Calculated properties

Q: What does DFT-r2SCAN give for Co2Eu2GeC [Immm]?
A: The energy above hull is 62 meV/atom, the cohesive energy is 4.53 eV/atom, the states at Fermi level is 0.74 per eV per atom, the unenhanced Sommerfeld coefficient is 10.44 mJ/(mol K²) and the density is 7.64 g/cm³.

Q: What does DFT-r2SCAN give for HfNb2Cr8Al intermetallic [R3m]?
A: The energy above hull is 212 meV/atom, the cohesive energy is 4.10 eV/atom, the states at Fermi level is 0.60 per eV per atom, the unenhanced Sommerfeld coefficient is 16.9 mJ/(mol K²), the density is 8.17 g/cm³ and the formation energy with spin-orbit coupling is 0.119 eV/atom.

Q: What does a learned potential, harmonic, at constant volume, without any electrons' part, on a structure that the potential relaxed and DFT didn't give for gallium orthovanadate (GaVO4) [P2_1/c]?
A: The harmonic heat capacity at 298 K by a learned potential is 107.4 J/(mol K).

Q: What does PBEsol+DMFT give for a sheet of MoSn3Se8 (molybdenum tin selenide) (remark: not the ground state)?
A: The electronic heat capacity coefficient γ is 55.99 mJ/(mol K²).

Task: estimate the PBEsol+DMFT result for PtRhCo8 intermetallic [P4/m] (+3% (001) biaxial strain, out-of-plane dimension fixed).
Answer: electronic heat capacity coefficient γ 242.4 mJ/(mol K²)

Q: What does PBEsol+DMFT give for the RhLaGeO (1 0 0) surface [P4/nmm] (6.2 Å slab)?
A: The electronic heat capacity coefficient γ is 6.608 mJ/(mol K²).

Q: What does DFT-r2SCAN give for aluminum(III) oxide (Al2O3) [R-3]?
A: The entropy at 298.15 K is 51.35 J/(mol K).
Measurements on Al2O3 (hexagonal, R-3c) find a standard entropy of 51 J/(mol K) (298.15 K).

Task: estimate the DFT-r2SCAN result for Cu4AuZn5 [P4/mmm].
Answer: energy above hull 9 meV/atom, cohesive energy 2.76 eV/atom, states at Fermi level 0.24 per eV per atom, unenhanced Sommerfeld coefficient 5.6 mJ/(mol K²), density 9.88 g/cm³ and formation energy with spin-orbit coupling -0.128 eV/atom

Q: What does DFT-r2SCAN give for Mg2PdAu4Zn [P4/mmm]?
A: The energy above hull is 51 meV/atom, the cohesive energy is 3.29 eV/atom, the states at Fermi level is 0.31 per eV per atom, the unenhanced Sommerfeld coefficient is 5.84 mJ/(mol K²), the density is 12.69 g/cm³ and the formation energy with spin-orbit coupling is -0.463 eV/atom.

Task: estimate the DFT-r2SCAN result for silicon(IV) oxide (SiO2) [R-3].
Answer: isochoric heat capacity (50 K) 6.9 J/(mol K), isochoric heat capacity (100 K) 16.5 J/(mol K), isochoric heat capacity (200 K) 32.7 J/(mol K), isochoric heat capacity (298 K) 44.1 J/(mol K), isochoric heat capacity (600 K) 62.1 J/(mol K) and isochoric heat capacity (1000 K) 69.6 J/(mol K)
Measurements on SiO2 (cristobalite) find a heat capacity of 10.56 cal/(mol K) (300 K).

Task: estimate the DFT-r2SCAN result for Mg6Pt5Ga intermetallic [Immm].
Answer: energy above hull 68 meV/atom, cohesive energy 4.24 eV/atom, states at Fermi level 0.28 per eV per atom, unenhanced Sommerfeld coefficient 7.8 mJ/(mol K²), density 10.41 g/cm³ and formation energy with spin-orbit coupling -0.746 eV/atom

Q: What does PBEsol+DMFT give for BaVO3 [Pm-3m]?
A: The electronic heat capacity coefficient γ is 8.775 mJ/(mol K²).

Task: estimate the DFT-r2SCAN result for MgInGa3 intermetallic [P2_1/c].
Answer: energy above hull 73 meV/atom, cohesive energy 2.55 eV/atom, states at Fermi level 0.31 per eV per atom, unenhanced Sommerfeld coefficient 3.65 mJ/(mol K²) and density 5.58 g/cm³

Task: estimate the DFT-r2SCAN result for ScPdAuAl [F-43m].
Answer: energy above hull 60 meV/atom, cohesive energy 4.63 eV/atom, states at Fermi level 0.46 per eV per atom, unenhanced Sommerfeld coefficient 4.28 mJ/(mol K²), density 9.31 g/cm³ and formation energy with spin-orbit coupling -0.856 eV/atom

Task: estimate the DFT-r2SCAN result for rutile magnesium difluoride (MgF2).
Answer: vibrational entropy (50 K) 1.8 J/(mol K), vibrational entropy (100 K) 10.2 J/(mol K), vibrational entropy (200 K) 34.2 J/(mol K), vibrational entropy (298 K) 56.1 J/(mol K), vibrational entropy (600 K) 102.3 J/(mol K) and vibrational entropy (1000 K) 139.2 J/(mol K)
As measured, it has a standard entropy of 57.2 J/(mol K) (298.15 K).

Q: What does DFT-r2SCAN give for SrPd4In intermetallic [F-43m]?
A: The energy above hull is 88 meV/atom, the cohesive energy is 3.96 eV/atom, the states at Fermi level is 0.44 per eV per atom, the unenhanced Sommerfeld coefficient is 6.24 mJ/(mol K²) and the density is 9.23 g/cm³.

Task: estimate the PBEsol+DMFT result for Co2AuCu2In intermetallic [P3m1] (external pressure of 4 GPa).
Answer: electronic heat capacity coefficient γ 44.100 mJ/(mol K²)

Task: estimate the DFT-r2SCAN result for Ba4Al3TiO20P4F4 [P-1].
Answer: energy above hull 78 meV/atom, cohesive energy 5.73 eV/atom, states at Fermi level 0.07 per eV per atom, unenhanced Sommerfeld coefficient 6.1 mJ/(mol K²) and density 4.41 g/cm³

Task: estimate the DFT-r2SCAN result for Sr2GdCu2RuO8 [P4/mbm].
Answer: vibrational entropy (50 K) 22 J/(mol K), vibrational entropy (100 K) 88 J/(mol K), vibrational entropy (200 K) 220 J/(mol K), vibrational entropy (298 K) 326 J/(mol K), vibrational entropy (600 K) 546 J/(mol K) and vibrational entropy (1000 K) 718 J/(mol K)

Q: What does DFT-r2SCAN give for SrPd2Al2 intermetallic [P4/nmm]?
A: The energy above hull is 14 meV/atom, the cohesive energy is 4.21 eV/atom, the states at Fermi level is 0.49 per eV per atom, the unenhanced Sommerfeld coefficient is 5.80 mJ/(mol K²) and the density is 5.87 g/cm³.

Task: estimate the DFT-r2SCAN result for Nb5GaB2 (niobium gallium boride) [I4/mcm].
Answer: energy above hull 18 meV/atom, cohesive energy 6.49 eV/atom, states at Fermi level 0.48 per eV per atom, unenhanced Sommerfeld coefficient 9.04 mJ/(mol K²) and density 7.95 g/cm³

Q: What does r²SCAN+rVV10 give for a-In–Sb–Se–S (9 at.% In, 27 at.% Sb, 54 at.% Se and 10 at.% S) (remark: a learned potential made the glass)?
A: The vibrational entropy at 300 K is 5.15 k_B per atom and the zero-point energy is 24.0 meV/atom.

Task: estimate the DFT-r2SCAN result for In3ZrS6 [P21/m].
Answer: energy above hull 105 meV/atom, cohesive energy 4.02 eV/atom, states at Fermi level 0.09 per eV per atom, unenhanced Sommerfeld coefficient 2.2 mJ/(mol K²) and density 4.42 g/cm³

Task: estimate the DFT-r2SCAN result for Ag2B2SeS3 [C2].
Answer: isochoric heat capacity (50 K) 49.6 J/(mol K), isochoric heat capacity (100 K) 89.6 J/(mol K), isochoric heat capacity (200 K) 139.2 J/(mol K), isochoric heat capacity (298 K) 164.0 J/(mol K), isochoric heat capacity (600 K) 188.8 J/(mol K) and isochoric heat capacity (1000 K) 195.2 J/(mol K)